r2SCAN predicts that CrRhSn2 in P-4n2 has a total magnetic moment per atom of 0.00 μB/atom. r2SCAN + spin-orbit coupling gives Sc2ZrNi9 in R-3m a magnetocrystalline anisotropy constant of -0.056 MJ/m³, a magnetic anisotropy energy (MAE) of -0.0060 meV per magnetic atom and a spin magnetization μ₀M of 0.10 T. r2SCAN+U+rVV10 gives Rb3CrBr6 in R-3c a convex hull distance ΔE_hull of 18 meV atom⁻¹ and a mass per unit volume of 3.74 g/cm3. r2SCAN predicts that PdFe5B2 in Immm has a density of states within about 0.2 eV of the Fermi energy of 0.508 states/eV per atom, a spin polarization P close to the Fermi level of -29.56 %, a polycrystalline shear modulus in the Voigt-Reuss-Hill approximation of 76.77 GPa, an E_VRH of 202.3 GPa, a maximum local spin moment of 2.723 μ_B and a νH of 0.318. r2SCAN + spin-orbit coupling gives free carriers (electrons) in GeAsSe in C2/m (remark: The undoped crystal's own electrons and holes change the coefficient by 10 μV/K or more up to 10¹⁸ per cm³ at 600 K and up to 10¹⁹ at 900 K, and the second set's often at heavier doping and lower temperature too. Those values hang on the gap, and on giving electrons and holes the same relaxation time. r2SCAN usually makes a gap too narrow. HSE06 gives these bands a gap of 1.06 eV) a thermoelectric power (TEP) at 300 K with doping of 1e+18 per cubic centimetre of -561 uV/K, a thermoelectric power (TEP) at 300 K with doping of 1e+19 per cubic centimetre of -364 uV/K, a thermoelectric power (TEP) at 300 K with doping of 1e+20 per cubic centimetre of -176 uV/K and a thermoelectric power (TEP) at 300 K with doping of 1e+21 per cubic centimetre of -46 uV/K. r2SCAN gives Ti3Nb3Pt2 in R32 a volume of 16.5 A^3/atom. r2SCAN predicts that the LaPt5/InP(001) interface has an interface energy of 0.17 J m-2. r2SCAN predicts that La3AlSn3 in C2/m has a density of electronic states at εF of 0.70 per eV per atom. r2SCAN+rVV10 predicts that Ga2Se2S in I41md (at 300 K) has a percentage ratio of third-order to harmonic forces under classical thermal sampling of 18, a % of heat-carrying phonon scattering from 4ph processes of 29 and an off-diagonal contribution to lattice thermal conductivity in percent of 5. r2SCAN gives Pr2AuP2O in C2/m a main component Vzz of the EFG tensor at O of 0.46 ×10²¹ V/m², a magnitude of CQ(O) of 0.284 MHz and a highest pure quadrupole resonance frequency of oxygen of 0.083 MHz. TASK gives La2Hf2O5Se2 in I4/mmm (under biaxial strain of +1.5% in the (001) plane, other dimensions fixed) a calculated band gap of 3.11 eV. HSE06 + spin-orbit coupling predicts that valence-band holes in Bi4MgO8 in P-1 has a thermoelectric power (TEP) at 900 K with doping of 1e+18 per cubic centimetre of 763 uV/K, a thermoelectric power (TEP) at 900 K with doping of 1e+19 per cubic centimetre of 566 uV/K, a thermoelectric power (TEP) at 900 K with doping of 1e+20 per cubic centimetre of 368 uV/K and a thermoelectric power (TEP) at 900 K with doping of 1e+21 per cubic centimetre of 175 uV/K.